Calculated properties

r²SCAN predicts that monoclinic Cs3SiSe3 (C2/m, no. 12) has a total magnetic moment of 0.00 μB per formula unit.
r²SCAN+rVV10 predicts that AcRhO3 (Pnma) has a total magnetic moment of 0.00 μB per formula unit.
r²SCAN gives hexagonal Sn3Ac (P63/mmc, no. 194) a total magnetic moment of 0.00 μB per formula unit.
r²SCAN predicts that tetragonal Fe2RuIrCe4Si4 (I-42m, no. 121) (remark: doubtful; another spin order may be lower) has a total magnetic moment of 2.56 μB per formula unit.
r²SCAN+U+rVV10 predicts that orthorhombic WNiRbCl6 (Pmc21, no. 26) has a total magnetic moment of 0.00 μB per formula unit.
r²SCAN gives MnIrO4 (Cmmm) a total magnetic moment of 2.08 μB per formula unit.
r²SCAN gives orthorhombic GaSc4SbN (Cmcm, no. 63) a total magnetic moment of 0.80 μB per formula unit.
GGA-PBE predicts that rhombohedral CsSbCl6 (R-3, no. 148) has a total magnetic moment of 0.00 μB per formula unit.
r²SCAN gives orthorhombic Zr2GeO2 (Amm2, no. 38) (remark: the magnetic order is undecided) a total magnetic moment of 0.27 μB per formula unit.
r²SCAN gives tetragonal BiSr3F4 (P4/mmm, no. 123) a total magnetic moment of 0.00 μB per formula unit.
r²SCAN gives monoclinic IrPdLa2O6 (C2/m, no. 12) a total magnetic moment of 0.00 μB per formula unit.
r²SCAN+rVV10 predicts that Ag16CuIn15Te24Se8 (P1) (remark: the magnetic order is undecided) has a total magnetic moment of 0.63 μB per formula unit.
GGA-PBE predicts that Zr3N4 (I4/mmm) has a total magnetic moment of 0.00 μB per formula unit.
r²SCAN gives orthorhombic AlCo2Y2 (Immm, no. 71) a total magnetic moment of 2.29 μB per formula unit.
r²SCAN+rVV10 predicts that orthorhombic CaSr4Sb4 (Cmce, no. 64) has a total magnetic moment of 0.00 μB per formula unit.
r²SCAN+rVV10 gives orthorhombic Nb3BiSbTe5 (Fmm2, no. 42) a total magnetic moment of 0.00 μB per formula unit.
r²SCAN+rVV10 predicts that BaHgTe2 (P21/c) has a total magnetic moment of 0.00 μB per formula unit.
PBE+U gives K3NiV2O8 (P-3m1) (remark: another spin order may be lower) a total magnetic moment of 3.00 μB per formula unit.
r²SCAN+rVV10 predicts that ThCr2Si2-type Co2TlSe2 has a total magnetic moment of 0.00 μB per formula unit.
r²SCAN+rVV10 gives rhombohedral Mn2AsBr (R3m, no. 160) a total magnetic moment of 0.00 μB per formula unit.
LDA gives Cr4Co2IrPt (Pmmn) a total magnetic moment of 0.00 μB per formula unit.
r²SCAN predicts that trigonal TiBaTeO6 (P312, no. 149) has a total magnetic moment of 0.00 μB per formula unit.
PBEsol+U+SOC predicts that monoclinic Mn3LiO6 (C2/m, no. 12) (remark: other calculations of this phase find no net moment) has a total magnetic moment of 10.00 μB per formula unit.
r²SCAN gives monoclinic VCu2I5 (Cm, no. 8) (remark: the magnetic order is undecided) a total magnetic moment of 2.70 μB per formula unit.